Calculated properties

Crystal & Space group & System & Method & Remark & Result \\
\hline
inverse spinel Mg2SnO4 & Imma & O vacancy, site 8h at 0 0.02 0.24 & r²SCAN with HSE06 band edges & further charges may be stable & unpaired electrons (charge +2) 0.00; unpaired electrons (charge +1) 1; unpaired electrons (charge 0) 0.00 \\
2H-MoSe$_{2}$ & - & F at the Se position & r²SCAN+rVV10 with HSE06 band edges & The perfect crystal gains by a distortion that a defect or a carrier set off in another calculation, so it is probably unstable at 0 K, and these numbers are for the undistorted form & unpaired electrons (charge +1) 0.00; unpaired electrons (charge 0) 1; unpaired electrons (charge -1) 0.00 \\